Simulation summary

Crystal & Symmetry & Theory & Result \\
\hline
rutile titanium(IV) oxide & P42/mnm, No. 136 & PBE & volume of the unit cell 63.69 Å³; number of atoms in the cell 6 \\
Mo3Ru3AgAl & Pmm2, No. 25 & MACE-MPA-0 (machine-learned potential) & conventional cell volume (8 atoms) 119.7 Å³; volume per atom 14.96 Å³ \\
WMoS3Te & P21/m, No. 11 & rVV10 & cell volume 248.9 Å³; number of formula units Z 2; volume per atom 20.74 Å³ \\
MoSTe & R3m & optB88-vdW & unit cell volume (hexagonal axes) 198.2 Å³; number of formula units Z 3 \\
MnAl6Si2 & P-62m, No. 189 & r2SCAN & cell volume (Z = 1) 136.0 Å³ \\
LaHf2Cd3In6 & C2/m & HSE06 & unit cell volume (24 atoms) 553.3 Å³; volume per atom 23.05 Å³ \\
Mn3FeP4 & Pm & r2SCAN & unit cell volume (Z = 1) 96.48 Å³ \\
NbMoO5(OH) & P21, No. 4 & r2SCAN & unit-cell volume 221.6 Å³; number of atoms in the cell 18 \\
La6Tl3In & Pmm2, No. 25 & vdW-DF-cx & unit-cell volume 318.0 Å³; number of atoms in the cell 10 \\
CaMo2O4 & I41/amd & PBEsol & volume of the unit cell (Z = 4) 319.4 Å³ \\
CsBr3 & R-3m & TM & unit cell volume (hexagonal axes) 688.1 Å³; number of atoms in the cell 12 \\
KAs4O6I & P6/mmm, No. 191 & optB86b-vdW & unit-cell volume (Z = 1) 221.3 Å³ \\
Na2AuScF6 & Fm-3m, No. 225 & PBEsol & cell volume V 670.4 Å³; number of atoms in the cell 40 \\
Hf4CuC2S & P-6m2 & optB88-vdW & volume of the conventional unit cell 121.8 Å³; number of atoms in the cell 8 \\
Ge2Sc2Te5 & P-3m1, No. 164 & rVV10 & unit cell volume 267.8 Å³; number of formula units Z 1 \\
TiCrN2 & P4/mmm, No. 123 & PBEsol & unit cell volume 35.72 Å³; number of atoms in the cell 4 \\